Q: What does r2SCAN+rVV10 give for the (010) surface of C8H12Li2N2O13 in P21/m (ending in HO2 (out of C2HO2) over 2 H, 2 C (out of C2HO2), O, O, O, 2 C, 3 H, Li2O3N2, 3 H, 2 C, O, O, O and C2HO2, from the bulk band edges)?
A: The E_vac − E_CBM is 5.5 eV.

Task: estimate the DFT-r2SCAN result for Y₄Co₂Ga₅ in P2/m.
Answer: slope of ln(magnetic moment) vs. ln(volume) 1.22 and bulk modulus 73.3 GPa

Q: What does DFT-r2SCAN give for Y₂CoPdAl₄ in Amm2?
A: The ⟨V_Bader⟩(Y) is 16.2 Å³, the ⟨V_Bader⟩(Co) is 28.1 Å³, the ⟨V_Bader⟩(Pd) is 31.4 Å³ and the ⟨V_Bader⟩(Al) is 14.0 Å³.

Q: What does r2SCAN+U give for ZnNiScO₄ in C2/c?
A: The average spin moment per Ni atom including induced moments is 1 μB.

Q: What does r2SCAN+rVV10 give for amorphous Al65La25Sr10 oxide (remark: a learned potential made the glass)?
A: The harmonic specific heat at 100 K is 0.206 J g⁻¹ K⁻¹, the harmonic specific heat at 150 K is 0.310 J g⁻¹ K⁻¹, the harmonic specific heat at 200 K is 0.396 J g⁻¹ K⁻¹, the harmonic specific heat at 250 K is 0.463 J g⁻¹ K⁻¹, the harmonic specific heat at room temperature is 0.515 J g⁻¹ K⁻¹ and the harmonic specific heat at 400 K is 0.585 J g⁻¹ K⁻¹.

Q: What does DFT-r2SCAN give for Na₂RhF₅ in Cmcm?
A: The Rh 4d electron count per atom (filled states) is 7.0, the normalized first moment of the occupied Rh 4d projected density of states about the VBM is -1.91 eV, the F 2p electron count per atom (filled states) is 5.7 and the normalized first moment of the occupied F 2p projected density of states about the VBM is -4.16 eV.

Task: estimate the r2SCAN+rVV10 result for Cs₃Bi₄ in Immm.
Answer: D_calc 5.90 g/cm³, cohesive energy (E_coh) 2.22 eV/atom and total density of states (TDOS) at EF 0.35 per eV per atom

Task: estimate the r2SCAN+rVV10 result for C24H32CdN4O14S2 in P-1.
Answer: EFG tensor eigenvalue Vzz for Cd 9.62 ×10²¹ V/m², EFG asymmetry parameter η at the Cd site 0.92, EFG tensor eigenvalue Vzz for S -1.53 ×10²¹ V/m², EFG asymmetry parameter η at the S site 0.22, size of the S NMR quadrupolar coupling CQ 2.58 MHz and highest ν_NQR(S) 1.30 MHz

Q: What does DFT-r2SCAN give for antiperovskite Na₃SeH?
A: The V/N is 18 Å3/atom.

Task: estimate the AM05 result for VHg in P21/m.
Answer: V/N 17 Å3/atom

Q: What does DFT-r2SCAN give for BaSrSi4 in C2221?
A: The ωp is 0.44 eV, the root-mean-square Fermi velocity is 2.29 ×10⁵ m/s, the product of electrical resistivity ρ and carrier mean free path λ is 627 ×10⁻¹⁶ Ω m², the ħω_p,min is 0.39 eV, the highest plasma frequency ωp in any direction is 0.48 eV and the ρλ product along the best axis is 556 ×10⁻¹⁶ Ω m².

Task: estimate the r2SCAN+rVV10 result for Cu(IO₃)(OH) in Pnma.
Answer: vibrational contribution to the free energy at 50 K 100 meV atom⁻¹, vibrational contribution to the free energy at 100 K 98 meV atom⁻¹, vibrational contribution to the free energy at 200 K 88 meV atom⁻¹, vibrational contribution to the free energy at 298 K 71 meV atom⁻¹, vibrational contribution to the free energy at 600 K -12 meV atom⁻¹ and vibrational contribution to the free energy at 1000 K -174 meV atom⁻¹

Q: What does DFT-HSE06 give for Ac₂HfP₂N₆ in R-3m?
A: The computed Eg is 2.8 eV.

Task: estimate the HISS result for Cu₂CdGeS₂Se₂ in Fmm2 (remark: without LO-TO splitting).
Answer: highest optical phonon frequency at Γ 380 1/cm

Task: estimate the r2SCAN+rVV10 result for LaSn3Se6 in P21/m.
Answer: E_form -0.9 eV/atom

Q: What does r2SCAN with HSE06 band edges give for a substitutional Cr impurity at the Cu site in Cu₂GaBS₄ in I-4 (2a (0, 0, 0))?
A: The ZPL (e⁻ capture at q = +1) is 2.06 eV, the relaxation energy for electron capture in charge state +1 is 0.15 eV, the mean phonon energy ħω for electron capture at q = +1 is 44 meV, the lower bound on the Huang–Rhys factor S for electron capture in charge state +1 is 3.4, the classical electron capture barrier ΔEb (initial charge +1) is 6.08 eV and the peak emission energy Eem for electron capture at charge +1 (if radiative) is 1.91 eV.